Q: What does r²SCAN give for ZrNbB4 (P6/mmm)?
A: The superconducting pairing gap is 0.059 meV, the superconducting London penetration depth is 33 nm, the superconducting coherence length is 2300 nm, the phonon-enhanced Sommerfeld coefficient is 4.3 mJ/(K² mol of formula units), the spin-summed density of states at the Fermi energy is 0.22 per eV per atom and the plasma frequency is 7.0 eV.

Task: estimate the r²SCAN result for tetragonal calcium iridium germanide CaIrGe3 (I4mm, No. 107).
Answer: superconducting pairing gap 0.13 meV, superconducting London penetration depth 57 nm, superconducting coherence length 680 nm, phonon-enhanced Sommerfeld coefficient 5.5 mJ/(K² mol of formula units), spin-summed density of states at the Fermi energy 0.31 per eV per atom and plasma frequency 4.2 eV

Q: What does r²SCAN give for orthorhombic SrPd2Ga5 intermetallic (Immm, No. 71)?
A: The superconducting pairing gap is 0.14 meV, the superconducting London penetration depth is 47 nm, the superconducting coherence length is 820 nm, the phonon-enhanced Sommerfeld coefficient is 7.4 mJ/(K² mol of formula units), the spin-summed density of states at the Fermi energy is 0.26 per eV per atom and the plasma frequency is 5.2 eV.

Task: estimate the r²SCAN result for tetragonal titanium niobium boride TiNb2B2 (P4/mbm, No. 127).
Answer: superconducting pairing gap 0.10 meV, superconducting London penetration depth 53 nm, superconducting coherence length 560 nm, phonon-enhanced Sommerfeld coefficient 10 mJ/(K² mol of formula units), spin-summed density of states at the Fermi energy 0.61 per eV per atom and plasma frequency 4.5 eV

Q: What does PBEsol+SOC give for hexagonal iridium boride Ir2B3 (P63/mmc, No. 194)?
A: The superconducting pairing gap is 0.46 meV, the relative width of the superconducting gap distribution is 38 %, the superconducting London penetration depth is 63 nm, the superconducting coherence length is 150 nm, the phonon-enhanced Sommerfeld coefficient is 4.3 mJ/(K² mol of formula units) and the spin-summed density of states at the Fermi energy is 0.22 per eV per atom.

Q: What does r²SCAN give for orthorhombic zirconium copper oxide Zr3CuO (Cmcm, No. 63)?
A: The superconducting pairing gap is 0.68 meV, the relative width of the superconducting gap distribution is 52 %, the superconducting London penetration depth is 85 nm, the superconducting coherence length is 50 nm, the phonon-enhanced Sommerfeld coefficient is 15 mJ/(K² mol of formula units) and the spin-summed density of states at the Fermi energy is 0.74 per eV per atom.

Q: What does PBEsol+SOC give for tetragonal scandium bismuth selenide Sc5Bi4Se (I4/mmm, No. 139)?
A: The superconducting pairing gap is 0.020 meV, the relative width of the superconducting gap distribution is 490 %, the superconducting London penetration depth is 93 nm, the superconducting coherence length is 3200 nm, the phonon-enhanced Sommerfeld coefficient is 11 mJ/(K² mol of formula units) and the spin-summed density of states at the Fermi energy is 0.34 per eV per atom.

Task: estimate the r²SCAN result for orthorhombic ScNiZn intermetallic (Cmcm, No. 63).
Answer: superconducting pairing gap 0.020 meV, superconducting London penetration depth 48 nm, superconducting coherence length 3700 nm, phonon-enhanced Sommerfeld coefficient 5.7 mJ/(K² mol of formula units), spin-summed density of states at the Fermi energy 0.59 per eV per atom and plasma frequency 4.8 eV

Task: estimate the r²SCAN result for orthorhombic lanthanum palladium copper germanide La2PdCuGe4 (Amm2, No. 38).
Answer: superconducting pairing gap 0.095 meV, superconducting London penetration depth 72 nm, superconducting coherence length 770 nm, phonon-enhanced Sommerfeld coefficient 9.0 mJ/(K² mol of formula units), spin-summed density of states at the Fermi energy 0.32 per eV per atom and plasma frequency 3.3 eV

Q: What does r²SCAN give for tetragonal CaGa2Al2 intermetallic (I4/mmm, No. 139)?
A: The superconducting pairing gap is 0.16 meV, the relative width of the superconducting gap distribution is 45 %, the superconducting London penetration depth is 52 nm, the superconducting coherence length is 640 nm, the phonon-enhanced Sommerfeld coefficient is 5.5 mJ/(K² mol of formula units) and the spin-summed density of states at the Fermi energy is 0.31 per eV per atom.